DFT results

ordered Mg₀.₂₅Cd₀.₇₅Te (P-43m), Nd_Cd center, Δμ at the growth limit of lowest defect ΔH_f | r2SCAN+rVV10 with HSE06 band edges | formation energy with Fermi level at valence band top (charge +1) 0.17 eV | formation energy with Fermi level at valence band top (charge 0) 2.14 eV | formation energy with Fermi level at valence band top (charge -1) 4.50 eV
orthorhombic inverse perovskite Ca₃SiO (Pnma), B_Si center, Δμ at the growth limit of lowest defect ΔH_f | r2SCAN with HSE06 band edges | formation energy with Fermi level at valence band top (charge +1) 2.36 eV | formation energy with Fermi level at valence band top (charge 0) 2.19 eV | formation energy with Fermi level at valence band top (charge -1) 2.37 eV
monoclinic hafnium dioxide, Y_Hf center, Δμ at the growth limit of lowest defect ΔH_f | r2SCAN with HSE06 band edges | formation energy with Fermi level at valence band top (charge +1) 1.62 eV | formation energy with Fermi level at valence band top (charge 0) 2.07 eV | formation energy with Fermi level at valence band top (charge -1) 2.82 eV
AlGaAg₂Te₄ (I-4), Ga_Ag center, under growth conditions most conducive to the defect, on the 2a site at (0, 0, 0) | r2SCAN+rVV10 with HSE06 band edges (remark: further charges may be stable) | formation energy with Fermi level at valence band top (charge +2) -0.01 eV | formation energy with Fermi level at valence band top (charge +1) 0.66 eV | formation energy with Fermi level at valence band top (charge 0) 1.31 eV